r²SCAN gives CsCl-type ruthenium monosilicide (absolute temperature 600 K) a frequency at which the normalised accumulated lattice thermal conductivity reaches 50% of 163 cm^-1 and a frequency at which the normalised accumulated lattice thermal conductivity reaches 90% of 245 cm^-1.
r²SCAN gives SrCu2O4 in I41/a (absolute temperature 600 K) a frequency at which the normalised accumulated lattice thermal conductivity reaches 50% of 66 cm^-1 and a frequency at which the normalised accumulated lattice thermal conductivity reaches 90% of 152 cm^-1.
r²SCAN gives molybdic anhydride in R3c (absolute temperature 300 K) a frequency at which the normalised accumulated lattice thermal conductivity reaches 50% of 89 cm^-1 and a frequency at which the normalised accumulated lattice thermal conductivity reaches 90% of 288 cm^-1.
r²SCAN+rVV10 gives Pt2CrSe6 in C2/m (absolute temperature 300 K) a frequency at which the normalised accumulated lattice thermal conductivity reaches 50% of 51 cm^-1 and a frequency at which the normalised accumulated lattice thermal conductivity reaches 90% of 94 cm^-1.
r²SCAN predicts that Sr2CaO3 in P-3m1 (absolute temperature 300 K) has a frequency at which the normalised accumulated lattice thermal conductivity reaches 50% of 75 cm^-1 and a frequency at which the normalised accumulated lattice thermal conductivity reaches 90% of 195 cm^-1.
r²SCAN+rVV10 predicts that MgGaAlTe3Se in P1 (absolute temperature 600 K) has a frequency at which the normalised accumulated lattice thermal conductivity reaches 50% of 33 cm^-1 and a frequency at which the normalised accumulated lattice thermal conductivity reaches 90% of 73 cm^-1.
r²SCAN predicts that BaTiGe2O7 in C2 (at 300 K) has a frequency at which the normalised accumulated lattice thermal conductivity reaches 50% of 74 cm^-1 and a frequency at which the normalised accumulated lattice thermal conductivity reaches 90% of 286 cm^-1.
r²SCAN gives WGe2 in Pnma (at 300 K) a frequency at which the normalised accumulated lattice thermal conductivity reaches 50% of 89 cm^-1 and a frequency at which the normalised accumulated lattice thermal conductivity reaches 90% of 167 cm^-1.